Simulation summary

| formula | space group | theory | lightness (L*) | CIELAB a* | b* coordinate in CIELAB colour space | metric chroma C*ab |
|---|---|---|---|---|---|---|
| Hf-Ni-Al compound Hf4Ni2Al5 | P2/m | r²SCAN | 78 | 1 | 0.00 | 1 |
| Hf-Ni-Zn compound Hf2Ni3Zn2 | R-3m | r²SCAN | 76 | 4 | 5 | 6 |
| DyB2C2 | P4/mbm | r²SCAN | 59 | 19 | 11 | 22 |
| Zr3Ru4Ga | P4/mmm | r²SCAN | 76 | 0.00 | -1 | 1 |